Computed values

NbVRe2B4 (Amm2) | DFT (PBEsol) | volume of the conventional unit cell (Z = 2) 158.8 Å³
ScVSi2 (Pmn21) | DFT (PBE) | volume of the conventional unit cell (8 atoms) 123.6 Å³ | volume per atom 15.45 Å³
FePd (P63/mmc) | MACE-MPA-0 (machine-learned potential) | volume of the conventional unit cell (Z = 2) 56.30 Å³
SrTiOsO6 (C2, No. 5) | r2SCAN meta-GGA | volume of the conventional unit cell (36 atoms) 495.7 Å³ | volume per atom 13.77 Å³
NiPdGe2O8 (Imm2) | r2SCAN meta-GGA | volume of the conventional unit cell (Z = 2) 228.2 Å³
C8H20I4N2Pb (P21/c, No. 14) | r2SCAN+rVV10 | volume of the conventional unit cell 913.5 Å³ | number of atoms in the cell 70
HfZr2S6 (P-3m1, No. 164) | PET-MAD-S 1.6 (machine-learned potential) | volume of the conventional unit cell 174.1 Å³ | number of formula units Z 1
silicon pyrophosphate (SiP2O7) (P63/m, No. 176) | SevenNet-0 (machine-learned potential) | volume of the conventional unit cell (Z = 2) 239.9 Å³ | volume per atom 11.99 Å³